Calculated properties

Q: What does DFT (r2SCAN) give for SrRuO3 (C2/c)?
A: The cell volume (Z = 12) is 751.8 Å³.

Task: estimate the MS2 result for rock-salt strontium selenide (Fm3̄m, no. 225).
Answer: cell volume 245.9 Å³, number of formula units Z 4 and volume per atom 30.74 Å³

Task: estimate the MACE-MPA-0 (machine-learned potential) result for Ba2PdTe (R-3m).
Answer: cell volume (hexagonal axes) 480.6 Å³ and number of formula units Z 3

Task: estimate the DFT-PBEsol result for intermetallic Co₄RhAl₅ (P4/mmm, no. 123).
Answer: cell volume (Z = 1) 116.5 Å³ and volume per atom 11.65 Å³

Q: What does rev-vdW-DF2 give for rock-salt TiN (Fm-3m)?
A: The cell volume (Z = 4) is 75.52 Å³.

Task: estimate the PBE+U result for barium vanadium oxide (BaV₃O₈) (P2₁/m, no. 11).
Answer: cell volume 341.5 Å³ and number of atoms in the cell 24

Q: What does r2SCAN+U give for rubidium cobalt trichloride (Pm3̄m, no. 221)?
A: The cell volume is 119.8 Å³, the number of formula units Z is 1 and the volume per atom is 23.95 Å³.

Q: What does EAM (force field) give for intermetallic TiNi₅Cu₁₀ (Cmmm, no. 65)?
A: The cell volume (32 atoms) is 377.0 Å³.

Q: What does r2SCAN+rVV10 give for FeOsF6 (P-1)?
A: The cell volume is 97.92 Å³ and the number of atoms in the cell is 8.

Q: What does MACE-MPA-0 (machine-learned potential) give for barium copper oxide (BaCu₃O₄) (Pm3̄n, no. 223)?
A: The cell volume is 207.3 Å³ and the number of atoms in the cell is 16.

Q: What does DFT (r2SCAN) give for SnTi₂₀Pt₃Ba₂₄O₇₂ (P3m1, no. 156)?
A: The cell volume (Z = 1) is 1607 Å³ and the volume per atom is 13.39 Å³.

Q: What does mBEEF give for TaCoSi (Pnma)?
A: The cell volume (Z = 4) is 152.9 Å³ and the volume per atom is 12.74 Å³.

Q: What does DFT (LDA) give for beta′-ZnAg?
A: The cell volume (2 atoms) is 29.06 Å³.

Task: estimate the DFT-PBEsol result for intermetallic AgCu₄ (P4/mmm, no. 123).
Answer: cell volume (10 atoms) 124.4 Å³

Q: What does GFN1-xTB (tight binding) give for GaIn₃PAs₃ (R3m, no. 160)?
A: The cell volume (hexagonal axes) is 628.8 Å³ and the number of formula units Z is 3.

Q: What does DFT-PBE give for Pb₃S₂Se (Cmcm, no. 63) (remark: doubtful: the cells may differ in a second way, such as a distortion that only some of them made, so their differences needn't come from the stated change)?
A: The cell volume is 674.5 Å³ and the number of formula units Z is 4.

Q: What does DFT (r2SCAN) give for barium zirconium niobium oxide (Ba₃ZrNb₂O₉) (P3̄m1, no. 164)?
A: The cell volume is 212.1 Å³ and the number of formula units Z is 1.

Q: What does DFT-PBEsol give for intermetallic Pd₄Au₂Ag₃ (C2/m, no. 12)?
A: The cell volume is 282.8 Å³, the number of atoms in the cell is 18 and the volume per atom is 15.71 Å³.

Task: estimate the PET-MAD-S 1.6 (machine-learned potential) result for CuAlSTe (I212121).
Answer: cell volume (Z = 4) 360.6 Å³ and volume per atom 22.54 Å³

Q: What does DFT (r2SCAN) give for lithium manganese oxide (Li₁₅MnO₈) (Pm, no. 6)?
A: The cell volume is 202.8 Å³ and the number of formula units Z is 1.

Q: What does DFT (r2SCAN) give for RbSc4Zr3N8 (P2/m)?
A: The cell volume is 406.7 Å³, the number of atoms in the cell is 32 and the volume per atom is 12.71 Å³.

Q: What does r2SCAN+D4 give for LiAuS (Fddd)?
A: The cell volume (Z = 16) is 899.0 Å³ and the volume per atom is 18.73 Å³.

Task: estimate the DFT-PBEsol result for Pb2BiVO6 (Pmm2).
Answer: cell volume (10 atoms) 159.7 Å³ and volume per atom 15.97 Å³

Task: estimate the PET-MAD-S 1.6 (machine-learned potential) result for gallium aluminum phosphide (Ga₃AlP₄) (P3m1, no. 156).
Answer: cell volume 162.7 Å³, number of formula units Z 1 and volume per atom 20.33 Å³

Task: estimate the WC result for intermetallic TaNbMo₂ (P2/m, no. 10).
Answer: cell volume 65.86 Å³, number of formula units Z 1 and volume per atom 16.47 Å³

Task: estimate the DFT (r2SCAN) result for MgZnCd4S2Se4 (Cm).
Answer: cell volume 627.2 Å³ and number of formula units Z 2

Task: estimate the DFT-PBEsol result for HgHf₂I₂Br₂ (C2/m, no. 12).
Answer: cell volume (14 atoms) 429.2 Å³ and volume per atom 30.66 Å³

Q: What does DFT-PBE give for vanadium nickel germanide (VNiGe) (Pnma, no. 62)?
A: The cell volume is 157.7 Å³, the number of formula units Z is 4 and the volume per atom is 13.14 Å³.

Q: What does MACE-MPA-0 (machine-learned potential) give for intermetallic CoPt (P4/nmm, no. 129)?
A: The cell volume is 54.20 Å³ and the number of atoms in the cell is 4.

Task: estimate the DFT-PBE result for Mg2ZrHfS6 (R3).
Answer: cell volume (hexagonal axes, 30 atoms) 636.5 Å³ and volume per atom 21.22 Å³

Q: What does DFT-PBE give for gallium aluminum antimonide (Ga₂AlSb₃) (Imm2, no. 44)?
A: The cell volume (Z = 2) is 361.0 Å³.

Q: What does HSE06+D3 give for Hf₂S₄BrCl₃ (P1, no. 1)?
A: The cell volume is 245.7 Å³ and the number of formula units Z is 1.